Calculated properties

Compound, Space group, Method, Result
Sr3Ga4O9, "P-1, triclinic", r2SCAN, "RMS atomic displacement (Sr, a axis, 298 K) 0.092 Å; r.m.s. amplitude of vibration of strontium parallel to the b axis at 298 K 0.089 Å; root mean square atomic displacement (Sr, ∥ c, 298 K) 0.091 Å; RMS atomic displacement (Ga, a axis, 298 K) 0.084 Å; r.m.s. amplitude of vibration of gallium parallel to the b axis at 298 K 0.079 Å; root mean square atomic displacement (Ga, ∥ c, 298 K) 0.079 Å"
Ba2Ca2BiSbO, "I4mm, tetragonal", r²SCAN+rVV10, "root mean square atomic displacement (Ba, ∥ c, 298 K) 0.113 Å; Ba RMS displacement ⊥ c at 298 K 0.098 Å; root mean square atomic displacement (Ca, ∥ c, 298 K) 0.100 Å; Ca RMS displacement ⊥ c at 298 K 0.100 Å; root mean square atomic displacement (Bi, ∥ c, 298 K) 0.097 Å; Bi RMS displacement ⊥ c at 298 K 0.093 Å"
SrWF5, "C2/c, monoclinic", r²SCAN+U, "RMS atomic displacement (Sr, a axis, 298 K) 0.091 Å; r.m.s. amplitude of vibration of strontium parallel to the b axis at 298 K 0.099 Å; root mean square atomic displacement (Sr, ∥ c, 298 K) 0.103 Å; RMS atomic displacement (W, a axis, 298 K) 0.085 Å; r.m.s. amplitude of vibration of tungsten parallel to the b axis at 298 K 0.090 Å; root mean square atomic displacement (W, ∥ c, 298 K) 0.088 Å"
Pr2O2Se, P-3m1, r2SCAN, "root mean square atomic displacement (Pr, ∥ c, 298 K) 0.067 Å; Pr RMS displacement ⊥ c at 298 K 0.068 Å; root mean square atomic displacement (O, ∥ c, 298 K) 0.078 Å; O RMS displacement ⊥ c at 298 K 0.081 Å; root mean square atomic displacement (Se, ∥ c, 298 K) 0.072 Å; Se RMS displacement ⊥ c at 298 K 0.081 Å"
PtSiSb, "Pbca, orthorhombic", r2SCAN, "RMS atomic displacement (Pt, a axis, 298 K) 0.059 Å; r.m.s. amplitude of vibration of platinum parallel to the b axis at 298 K 0.060 Å; root mean square atomic displacement (Pt, ∥ c, 298 K) 0.058 Å; RMS atomic displacement (Si, a axis, 298 K) 0.068 Å; r.m.s. amplitude of vibration of silicon parallel to the b axis at 298 K 0.069 Å; root mean square atomic displacement (Si, ∥ c, 298 K) 0.075 Å"
MgNi2O3, "Immm, orthorhombic", r²SCAN+U, "RMS atomic displacement (O, a axis, 298 K) 0.065 Å; r.m.s. amplitude of vibration of oxygen parallel to the b axis at 298 K 0.065 Å; root mean square atomic displacement (O, ∥ c, 298 K) 0.065 Å"
MnCrVSe4, "Cm, monoclinic", r2SCAN, "RMS atomic displacement (V, a axis, 298 K) 0.093 Å; r.m.s. amplitude of vibration of vanadium parallel to the b axis at 298 K 0.099 Å; root mean square atomic displacement (V, ∥ c, 298 K) 0.086 Å; RMS atomic displacement (Se, a axis, 298 K) 0.091 Å; r.m.s. amplitude of vibration of selenium parallel to the b axis at 298 K 0.090 Å; root mean square atomic displacement (Se, ∥ c, 298 K) 0.087 Å"
Gd2Si2O7, "C2/m, monoclinic", r2SCAN, "RMS atomic displacement (Gd, a axis, 298 K) 0.067 Å; r.m.s. amplitude of vibration of gadolinium parallel to the b axis at 298 K 0.070 Å; root mean square atomic displacement (Gd, ∥ c, 298 K) 0.084 Å; RMS atomic displacement (Si, a axis, 298 K) 0.063 Å; r.m.s. amplitude of vibration of silicon parallel to the b axis at 298 K 0.078 Å; root mean square atomic displacement (Si, ∥ c, 298 K) 0.065 Å"
ZrMo2O8, "C2/m, monoclinic", r²SCAN+rVV10, "RMS atomic displacement (Zr, a axis, 298 K) 0.103 Å; r.m.s. amplitude of vibration of zirconium parallel to the b axis at 298 K 0.079 Å; root mean square atomic displacement (Zr, ∥ c, 298 K) 0.126 Å; RMS atomic displacement (Mo, a axis, 298 K) 0.113 Å; r.m.s. amplitude of vibration of molybdenum parallel to the b axis at 298 K 0.079 Å; root mean square atomic displacement (Mo, ∥ c, 298 K) 0.109 Å"
La2N2Se, "C2/c, monoclinic", r2SCAN, "RMS atomic displacement (La, a axis, 298 K) 0.078 Å; r.m.s. amplitude of vibration of lanthanum parallel to the b axis at 298 K 0.080 Å; root mean square atomic displacement (La, ∥ c, 298 K) 0.076 Å; RMS atomic displacement (N, a axis, 298 K) 0.092 Å; r.m.s. amplitude of vibration of nitrogen parallel to the b axis at 298 K 0.088 Å; root mean square atomic displacement (N, ∥ c, 298 K) 0.086 Å"
Ba2CuTeO6, "I4/mmm, tetragonal", r2SCAN, "root mean square atomic displacement (O, ∥ c, 298 K) 0.103 Å; O RMS displacement ⊥ c at 298 K 0.091 Å"
Au7P10I, "P-31m, trigonal", r2SCAN, "root mean square atomic displacement (Au, ∥ c, 298 K) 0.096 Å; Au RMS displacement ⊥ c at 298 K 0.121 Å; root mean square atomic displacement (P, ∥ c, 298 K) 0.078 Å; P RMS displacement ⊥ c at 298 K 0.079 Å; root mean square atomic displacement (I, ∥ c, 298 K) 0.095 Å; I RMS displacement ⊥ c at 298 K 0.177 Å"
Na3Ca3AlP4, "P6_3mc, hexagonal", r2SCAN, "root mean square atomic displacement (P, ∥ c, 298 K) 0.099 Å; P RMS displacement ⊥ c at 298 K 0.099 Å"
SiNF, Pmn21, r²SCAN+rVV10, "RMS atomic displacement (F, a axis, 298 K) 0.114 Å; r.m.s. amplitude of vibration of fluorine parallel to the b axis at 298 K 0.103 Å; root mean square atomic displacement (F, ∥ c, 298 K) 0.115 Å"
TlGdTe2, R-3m, r²SCAN+rVV10, "root mean square atomic displacement (Tl, ∥ c, 298 K) 0.150 Å; Tl RMS displacement ⊥ c at 298 K 0.157 Å; root mean square atomic displacement (Gd, ∥ c, 298 K) 0.118 Å; Gd RMS displacement ⊥ c at 298 K 0.097 Å; root mean square atomic displacement (Te, ∥ c, 298 K) 0.110 Å; Te RMS displacement ⊥ c at 298 K 0.105 Å"
ZnSb2O6, "P4_2/mnm, tetragonal", r2SCAN, "root mean square atomic displacement (Zn, ∥ c, 298 K) 0.060 Å; Zn RMS displacement ⊥ c at 298 K 0.080 Å; root mean square atomic displacement (Sb, ∥ c, 298 K) 0.047 Å; Sb RMS displacement ⊥ c at 298 K 0.054 Å; root mean square atomic displacement (O, ∥ c, 298 K) 0.064 Å; O RMS displacement ⊥ c at 298 K 0.078 Å"